First-principles data

Compound, Space group, Theory, Result
intermetallic Y₃Zn₄In₂, "C2/m, monoclinic", DFT-r2SCAN, elastic constant (C44) 59.0 GPa; elastic constant (C55) 35.8 GPa; elastic constant (C66) 54.3 GPa; elastic constant (C15) -16.9 GPa; elastic constant (C25) 5.0 GPa; elastic constant (C35) -14.3 GPa
V2Pd2C, R-3m, DFT-r2SCAN, elastic constant (C11) 318 GPa; elastic constant (C12) 145 GPa; elastic constant (C13) 136 GPa; elastic constant (C33) 359 GPa; elastic constant (C44) 67.9 GPa; elastic constant (C14) 18.4 GPa
Ca2Au3GaAl4, P-4m2, DFT-r2SCAN, elastic constant (C11) 124 GPa; elastic constant (C12) 47.5 GPa; elastic constant (C13) 74.5 GPa; elastic constant (C33) 126 GPa; elastic constant (C44) 21.8 GPa; elastic constant (C66) 27.5 GPa
IrAl2, Cmcm, DFT-r2SCAN, elastic constant (C11) 302 GPa; elastic constant (C12) 124 GPa; elastic constant (C13) 127 GPa; elastic constant (C22) 347 GPa; elastic constant (C23) 70.7 GPa; elastic constant (C33) 347 GPa
Hg3Bi4Sb2, P-1, r2SCAN+rVV10, elastic constant (C45) 0.3 GPa; elastic constant (C46) -0.2 GPa; elastic constant (C56) 0.1 GPa
ZrFeAl5, P4/mmm, DFT-r2SCAN, elastic constant (C11) 228 GPa; elastic constant (C12) 40.6 GPa; elastic constant (C13) 54.5 GPa; elastic constant (C33) 225 GPa; elastic constant (C44) 81.2 GPa; elastic constant (C66) 74.0 GPa
Ba₄AuAsO, "Cmcm, orthorhombic", r2SCAN+rVV10, elastic constant (C44) 13.2 GPa; elastic constant (C55) 26.2 GPa; elastic constant (C66) 13.4 GPa
copper titanium fluoride (Cu₂TiF₈), "C2/m, monoclinic", DFT-r2SCAN, elastic constant (C46) 3.4 GPa
MoO(PO4), Cc, r2SCAN+U, elastic constant (C44) 28.9 GPa; elastic constant (C55) 77.1 GPa; elastic constant (C66) 48.5 GPa; elastic constant (C15) -67.0 GPa; elastic constant (C25) 1.7 GPa; elastic constant (C35) -24.8 GPa
Nb2CrMn3, R-3m, DFT-r2SCAN, elastic constant (C11) 293 GPa; elastic constant (C12) 47.9 GPa; elastic constant (C13) 63.6 GPa; elastic constant (C33) 249 GPa; elastic constant (C44) 91.6 GPa; elastic constant (C14) 6.0 GPa
yttrium copper antimonide (Y₅Cu₂Sb), "I4/mcm, tetragonal", DFT-r2SCAN, elastic constant (C11) 96.0 GPa; elastic constant (C12) 46.2 GPa; elastic constant (C13) 50.4 GPa; elastic constant (C33) 89.6 GPa; elastic constant (C44) 38.0 GPa; elastic constant (C66) 13.0 GPa
C₁₈H₁₈N₂, "P1̄, triclinic", r2SCAN+rVV10, elastic constant (C45) -1.5 GPa; elastic constant (C46) -2.4 GPa; elastic constant (C56) 0.8 GPa
C₁₂H₈F₂N₂, "P2₁/c, monoclinic", r2SCAN+rVV10, elastic constant (C44) 4.3 GPa; elastic constant (C55) 9.4 GPa; elastic constant (C66) 3.5 GPa; elastic constant (C15) -4.5 GPa; elastic constant (C25) 2.1 GPa; elastic constant (C35) -3.3 GPa
La4Pd3Zn, Pmm2, DFT-r2SCAN, elastic constant (C44) 20.7 GPa; elastic constant (C55) 5.6 GPa; elastic constant (C66) 17.0 GPa
intermetallic Sc₂Ni₃Ga, "P6₃/mmc, hexagonal", DFT-r2SCAN, elastic constant (C11) 259 GPa; elastic constant (C12) 71.0 GPa; elastic constant (C13) 88.4 GPa; elastic constant (C33) 261 GPa; elastic constant (C44) 43.7 GPa
intermetallic ZrPd₆Au₅, "Cmmm, orthorhombic", DFT-r2SCAN, elastic constant (C11) 213 GPa; elastic constant (C12) 134 GPa; elastic constant (C13) 157 GPa; elastic constant (C22) 218 GPa; elastic constant (C23) 153 GPa; elastic constant (C33) 206 GPa
intermetallic Sc₅MnRh₆, "Immm, orthorhombic", DFT-r2SCAN, elastic constant (C11) 238 GPa; elastic constant (C12) 108 GPa; elastic constant (C13) 112 GPa; elastic constant (C22) 246 GPa; elastic constant (C23) 105 GPa; elastic constant (C33) 241 GPa
C₁₄H₁₄CdCl₂N₂O₄, "P1̄, triclinic", r2SCAN+rVV10, elastic constant (C11) 21.5 GPa; elastic constant (C12) 10.7 GPa; elastic constant (C13) 14.0 GPa; elastic constant (C22) 25.9 GPa; elastic constant (C23) 24.1 GPa; elastic constant (C33) 54.2 GPa
potassium bismuth copper sulfide (KBiCu₂S₃), "P1̄, triclinic", DFT-r2SCAN, elastic constant (C45) 0.8 GPa; elastic constant (C46) 0.5 GPa; elastic constant (C56) -0.6 GPa
Mo2Rh3Pt3, Pm, DFT-r2SCAN, elastic constant (C44) 83.1 GPa; elastic constant (C55) 121 GPa; elastic constant (C66) 75.2 GPa; elastic constant (C15) 0.6 GPa; elastic constant (C25) -0.7 GPa; elastic constant (C35) 2.0 GPa
strontium gallium iridium oxide (Sr₃GaIrO₇), "Cm, monoclinic", DFT-r2SCAN, elastic constant (C11) 152 GPa; elastic constant (C12) 85.5 GPa; elastic constant (C13) 83.0 GPa; elastic constant (C22) 245 GPa; elastic constant (C23) 88.7 GPa; elastic constant (C33) 255 GPa
intermetallic Y₂Pt₃InAl₄, "P4̄m2, tetragonal", DFT-r2SCAN, elastic constant (C11) 150 GPa; elastic constant (C12) 102 GPa; elastic constant (C13) 105 GPa; elastic constant (C33) 173 GPa; elastic constant (C44) 44.2 GPa; elastic constant (C66) 34.5 GPa
holmium copper germanide (Ho₃Cu₄Ge₄), "Immm, orthorhombic", DFT-r2SCAN, elastic constant (C11) 214 GPa; elastic constant (C12) 73.6 GPa; elastic constant (C13) 54.3 GPa; elastic constant (C22) 191 GPa; elastic constant (C23) 56.8 GPa; elastic constant (C33) 221 GPa
CAS2 (CaAl₂Si₂O₈), "P1̄, triclinic", DFT-r2SCAN, elastic constant (C24) 4.0 GPa; elastic constant (C25) 7.1 GPa; elastic constant (C26) 6.7 GPa; elastic constant (C34) -7.6 GPa; elastic constant (C35) 17.4 GPa; elastic constant (C36) -6.6 GPa